DFT results

CdSnSbAs (I2_12_12_1)
functional: r2SCAN+SOC
remark: The undoped crystal's own electrons and holes change the coefficient by 10 μV/K or more up to 10¹⁹ per cm³ at 300 K, up to 10¹⁹ at 600 K and up to 10²⁰ at 900 K, and the second set's often at heavier doping and lower temperature too. Those values, of which some even have their sign reversed, hang on the gap, and on giving electrons and holes the same relaxation time. r2SCAN usually makes a gap too narrow. HSE06 gives these bands a gap of 0.01 eV
S_undoped(300 K) with DOS scattering: -81 uV/K
S_undoped(600 K) with DOS scattering: -56 uV/K
S_undoped(900 K) with DOS scattering: -44 uV/K

Ag9BS6 (P1)
functional: r2SCAN+SOC
remark: The undoped crystal's own electrons and holes change the coefficient by 10 μV/K or more up to 10¹⁸ per cm³ at 600 K and up to 10¹⁹ at 900 K, and the second set's often at heavier doping and lower temperature too. Those values, of which some even have their sign reversed, hang on the gap, and on giving electrons and holes the same relaxation time. r2SCAN usually makes a gap too narrow. HSE06 gives these bands a gap of 1.17 eV
S_undoped(600 K) with DOS scattering: -490 uV/K
S_undoped(900 K) with DOS scattering: -309 uV/K

Cu2InGaS4 (I-42m)
functional: HSE06+SOC
S_undoped(900 K) with DOS scattering: -782 uV/K

Ta2Rh2GaSb (I-42d)
functional: HSE06+SOC
S_undoped(600 K) with DOS scattering: -859 uV/K
S_undoped(900 K) with DOS scattering: -656 uV/K

hexagonal-diamond Ge
functional: r2SCAN+SOC
remark: The undoped crystal's own electrons and holes change the coefficient by 10 μV/K or more up to 10¹⁹ per cm³ at 300 K, up to 10¹⁹ at 600 K and up to 10²⁰ at 900 K, and the second set's often at heavier doping and lower temperature too. Those values, of which some even have their sign reversed, hang on the gap, and on giving electrons and holes the same relaxation time. r2SCAN can close a real gap. HSE06 gives these bands a gap of 0.29 eV
S_undoped(300 K) with DOS scattering: -72 uV/K
S_undoped(600 K) with DOS scattering: -98 uV/K
S_undoped(900 K) with DOS scattering: -84 uV/K

HfTe5 (Cmcm)
functional: r2SCAN+SOC
remark: The undoped crystal's own electrons and holes change the coefficient by 10 μV/K or more up to 10¹⁹ per cm³ at 300 K, up to 10²⁰ at 600 K and up to 10²⁰ at 900 K, and the second set's often at heavier doping and lower temperature too. Those values, of which some even have their sign reversed, hang on the gap, and on giving electrons and holes the same relaxation time. r2SCAN can close a real gap. HSE06 gives these bands a gap of 0.06 eV
S_undoped(300 K) with DOS scattering: 30 uV/K
S_undoped(600 K) with DOS scattering: 56 uV/K
S_undoped(900 K) with DOS scattering: 56 uV/K

YZnPO (R-3m)
functional: r2SCAN+SOC
S_undoped(900 K) with DOS scattering: 639 uV/K

HgCd4Te5 (R3m)
functional: HSE06+SOC
S_undoped(600 K) with DOS scattering: -631 uV/K
S_undoped(900 K) with DOS scattering: -420 uV/K

Ag2MgSnSe4 (I-42m)
functional: r2SCAN+SOC
remark: The undoped crystal's own electrons and holes change the coefficient by 10 μV/K or more up to 10¹⁸ per cm³ at 600 K and up to 10¹⁹ at 900 K, and the second set's often at heavier doping and lower temperature too. Those values, of which some even have their sign reversed, hang on the gap, and on giving electrons and holes the same relaxation time. r2SCAN usually makes a gap too narrow. HSE06 gives these bands a gap of 0.97 eV
S_undoped(300 K) with DOS scattering: -720 uV/K
S_undoped(600 K) with DOS scattering: -350 uV/K
S_undoped(900 K) with DOS scattering: -222 uV/K

orthorhombic Ga2Se3 (Imm2)
functional: r2SCAN+SOC
remark: The undoped crystal's own electrons and holes change the coefficient by 10 μV/K or more up to 10¹⁸ per cm³ at 900 K, and the second set's often at heavier doping and lower temperature too. Those values hang on the gap, and on giving electrons and holes the same relaxation time. r2SCAN usually makes a gap too narrow. HSE06 gives these bands a gap of 1.61 eV
S_undoped(600 K) with DOS scattering: -914 uV/K
S_undoped(900 K) with DOS scattering: -605 uV/K

wurtzite GaSb
functional: r2SCAN+SOC
remark: The undoped crystal's own electrons and holes change the coefficient by 10 μV/K or more up to 10¹⁹ per cm³ at 600 K and up to 10¹⁹ at 900 K, and the second set's often at heavier doping and lower temperature too. Those values, of which some even have their sign reversed, hang on the gap, and on giving electrons and holes the same relaxation time. r2SCAN usually makes a gap too narrow. HSE06 gives these bands a gap of 0.50 eV
S_undoped(600 K) with DOS scattering: -165 uV/K
S_undoped(900 K) with DOS scattering: -140 uV/K

YP5 (P21/m)
functional: r2SCAN+SOC
remark: The undoped crystal's own electrons and holes change the coefficient by 10 μV/K or more up to 10¹⁹ per cm³ at 600 K and up to 10²⁰ at 900 K, and the second set's often at heavier doping and lower temperature too. Those values, of which some even have their sign reversed, hang on the gap, and on giving electrons and holes the same relaxation time. r2SCAN usually makes a gap too narrow. HSE06 gives these bands a gap of 0.70 eV
S_undoped(600 K) with DOS scattering: -229 uV/K
S_undoped(900 K) with DOS scattering: -209 uV/K